Simulation summary

Task: estimate the r2SCAN with HSE06 band edges result for the F_O defect in triclinic MoNb₂O₈ (P1) (site 1a at 1.0 0.55 0.0) (remark: further charges may be stable).
Answer: no. of unpaired e⁻ (charge +1) 0.00 and no. of unpaired e⁻ (charge 0) 1

Q: What does r²SCAN give for Sc2Pt2Ga3Sn (Cm)?
A: The stiffness coefficient c11 is 227 GPa, the stiffness coefficient c12 is 75.1 GPa, the stiffness coefficient c13 is 81.4 GPa, the stiffness coefficient c22 is 212 GPa, the stiffness coefficient c23 is 119 GPa and the stiffness coefficient c33 is 154 GPa.

Task: estimate the r2SCAN+rVV10 shifted to the HSE06 gap result for tetragonal InCuSiTe₄ (I4̄).
Answer: computed energy difference ΔE (absorption onset minus band gap) 0.19 eV, direct absorption edge (α = 10 μm⁻¹) 2.35 eV, 589 nm absorption coefficient due to k-conserving transitions 3.6 per μm and ideal solar cell efficiency for a 0.5 μm thick absorber with direct absorption only 21.0 %

Q: What does a dielectric-dependent hybrid + SOC give for the β-Al₀.₅In₀.₅GaO₃/β-Al₀.₅In₀.₂₅Ga₁.₂₅O₃ heterojunction, strained to β-Ga₂O₃ (010) (remark: this method failed a lab check: barrier for holes)?
A: The valence band offset of the first layer with respect to the second layer is 0.134 eV.

Q: What does PET-OMat-S (machine-learned potential) give for cubic Pd₁₂Cr (Im3̄) (remark: not the ground state)?
A: The polycrystalline longitudinal elastic wave velocity v_l is 4.571 km/s, the aggregate shear-wave velocity V_S is 2.074 km/s and the elastic-constant Debye temperature T_D is 279.2 K.

Q: What does r²SCAN give for tetragonal Co₄Hf₄Ge₇ (I4/mmm)?
A: The Hf 5d electron count per atom (filled states) is 3.2, the Hf 5d-band center vs. E_F (occupied states) is -2.96 eV, the Co 3d electron count per atom (filled states) is 8.0, the Co 3d-band center vs. E_F (occupied states) is -1.94 eV, the Ge 4s electron count per atom (filled states) is 1.3 and the Ge 4s-band center vs. E_F (occupied states) is -9.52 eV.

Task: estimate the r²SCAN result for the (101̄) face of monoclinic Pt₃DySi₂ (C2/m).
Answer: surface energy 1.52 J m-2

Task: estimate the HSE result for rhombohedral PaLaO₄ (R3̄m).
Answer: V/N 14.0 Å^3/atom

Q: What does r²SCAN give for rhombohedral Co₈Zr₃Sc (R3m)?
A: The compression modulus is 159 GPa.

Task: estimate the r2SCAN+rVV10 with HSE06 band edges result for a body-centered cubic Na(111) contact to rhombohedral CaGa₂As₂(101̄4), coincidence cell 2 (remark: this method failed a lab check: a barrier's change between two metals on one substrate).
Answer: n-type barrier height 0.735 eV and p-type barrier height -0.332 eV

Q: What does r2SCAN+rVV10 give for triclinic GaSe₂ (P1̄)?
A: The computed band gap E_g is 1.06 eV.

Task: estimate the r²SCAN result for orthorhombic Ru₆Hf₅Mg (Immm).
Answer: ε_2 at 0.5 eV excluding the intraband (Drude) term 35, ε_2 at 0.75 eV excluding the intraband (Drude) term 17, ε_2 at 1 eV excluding the intraband (Drude) term 10, ε_2 at 1.25 eV excluding the intraband (Drude) term 12, ε_2 at 1.5 eV excluding the intraband (Drude) term 18 and ε_2 at 2 eV excluding the intraband (Drude) term 21